Simulation summary

Formula, Symmetry, Theory, Result
BaSr₂Pt₉, R3̄m, r2SCAN, mean Bader charge on barium atoms 1.33 e; mean Bader charge on strontium atoms 1.40 e; mean Bader charge on platinum atoms -0.46 e
AgInO₂ (011̄2) with a ZrGeO₄ (001) overlayer, -, r2SCAN+rVV10, W_sep 1.17 J m-2; minimum interfacial distance 2.05 angstrom; interfacial dipole shift 1.44 eV